Simulation summary

Q: What does dielectric-dependent PBE0 give for a-Si₀.₉Tm₀.₁O₁.₉₅/4H-SiC (remark: a learned potential made the glass; 4f levels left out)?
A: The computed E_g (insulator) is 8.931 eV.

Task: estimate the dielectric-dependent PBE0 result for a-BaZrO₃/4H-SiC (remark: a learned potential made the glass).
Answer: computed E_g (insulator) 5.39 eV

Task: estimate the dielectric-dependent PBE0 result for a-Zr₀.₈Ho₀.₂O₁.₉/4H-SiC (remark: a learned potential made the glass; 4f levels left out).
Answer: computed E_g (insulator) 5.679 eV

Q: What does dielectric-dependent PBE0 give for a-Pr₀.₇La₀.₃O₀.₉₁N₀.₃₉/GaN (remark: a learned potential made the glass; 4f levels left out)?
A: The computed E_g (insulator) is 2.832 eV.

Q: What does dielectric-dependent PBE0 give for amorphous Zn0.6Al0.4O1.2 on Si3Ge (remark: a learned potential made the glass; this method failed its lab check)?
A: The computed E_g (insulator) is 4.737 eV.